Computed values

formula & symmetry & method & result \\
\hline
Sn2GaInBa3 & Imm2 & PBEsol & unit cell volume 493.6 Å³; number of atoms in the cell 14; volume per atom 35.25 Å³ \\
InScYN3 & P3m1 & PET-MAD-S 1.6 (machine-learned potential) & cell volume V 76.85 Å³; number of atoms in the cell 6 \\
AuZnRbTe2 & Pbcm & HSE06 & unit cell volume 694.0 Å³; number of formula units Z 4 \\
GaCuSc & P-6m2 & r2SCAN & unit-cell volume 49.23 Å³; number of formula units Z 1 \\
Au4N3Cl3 & C2 & PBE+D4 & cell volume 367.3 Å³; number of atoms in the cell 20 \\
MnHf4 & I4/m & r2SCAN & volume of the unit cell (10 atoms) 196.7 Å³ \\
NaSrP & P63mc & PBE & volume of the unit cell 154.3 Å³; number of formula units Z 2 \\
YP2 & P6/mmm & PBE & volume of the conventional unit cell (3 atoms) 56.18 Å³; volume per atom 18.73 Å³ \\